DFT results

r²SCAN+U gives Mn2Ti3Nb(PO4)6 (R3) an in-plane (ab) hole effective mass of 46 mₑ and a hole mass parallel to the c-axis of 10 mₑ.
r²SCAN + SOC predicts that electrons in NaYTiO4 (Pbcm) has a highest power factor normalised by the relaxation time at 300 K of 9.2 ×10¹⁰ W/(m K² s), a highest power factor normalised by the relaxation time at 600 K of 18 ×10¹⁰ W/(m K² s) and a highest power factor normalised by the relaxation time at 900 K of 25 ×10¹⁰ W/(m K² s).
HSE06 hybrid DFT gives orthorhombic Na1 O4 Si1 Y1 (Pnma) a calculated bandgap energy of 6.07 eV.
r2SCAN meta-GGA predicts that orthorhombic Au1 Ba1 Ge2 (Cmcm) has an incompressibility of 52 GPa.
r²SCAN+U+rVV10 predicts that monoclinic Ag3 Br8 Mn2 (C2/m) has a PDOS(EF) of silver 4d orbitals per eV per atom of Ag of 0.66, a PDOS(EF) of manganese 3d orbitals per eV per atom of Mn of 0.077 and a PDOS(EF) of bromine 4p orbitals per eV per atom of Br of 0.51.
r²SCAN and r²SCAN+rVV10 gives orthorhombic As1 Ca4 N1 Te1 (Cmcm) an ε∞ of 7.03, an ionic permittivity of 16.8, a n of 2.65, a birefringence δ of 0.093, a sub-bandgap reflectance of 0.205 and an optical polarizability of 27.2 Å³ per formula unit.
r2SCAN meta-GGA gives orthorhombic Cd1 F7 Na1 Zn2 (Imma) a hole effective mass along the b axis of 1.1 mₑ, a hole mass parallel to the c-axis of 4.8 mₑ and a mh* (∥ a) of 7.3 mₑ.
r2SCAN meta-GGA gives Hf4RhAl (I422) a DOS at EF of 0.62 per eV per atom.
r²SCAN+rVV10 with HSE06 band edges predicts that a selenium antisite on the mercury site (Se_Hg) in tetragonal ordered Hg₀.₅Zn₀.₅Se (I4̄2d) (remark: further charges may be stable) has a zero-phonon energy for electron capture at a centre of charge +1 of 0.71 eV, a reorganization energy for electron capture by the q = +1 defect of 0.43 eV, a ⟨ħω⟩ (e⁻ capture, initial q = +1) of 19 meV, a lower limit of the Huang-Rhys parameter for electron capture at q = +1 of 22.4 and a classical activation energy for non-radiative electron capture by a centre of charge +1 of 0.05 eV.
r2SCAN meta-GGA gives tetragonal Hf4 Ni15 Sn1 (P4/mmm) an unscreened Drude ħω_p of 2.12 eV, a minimum principal-axis bare plasma energy ħω_p,min of 1.50 eV, a lowest-energy plasmon of 15.76 eV, an αs (opaque sample) of 40 %, a visible transmittance T_vis at a film thickness of 10 nm of 13 % and a hyperbolic spectral bandwidth Δ(ħω) of 0.00 eV.
r2SCAN meta-GGA gives CaPdGe (Pnma) a Pd quadrupolar coupling constant CQ (absolute value) of 110 MHz, a highest-frequency Pd NQR line of 32.4 MHz, a germanium electric field gradient (Vzz) of 8.11 ×10²¹ V/m², a Ge quadrupolar asymmetry parameter ηQ of 0.03, a Ge quadrupolar coupling constant CQ (absolute value) of 38.5 MHz and a highest-frequency Ge NQR line of 6.41 MHz.
r2SCAN meta-GGA predicts that monoclinic Ga1 Ir1 O6 Sr2 (P2₁/c) has an electron occupation of the 2p subshell per oxygen atom of 5.1 and an occupied O 2p band center relative to the valence band maximum of -3.62 eV.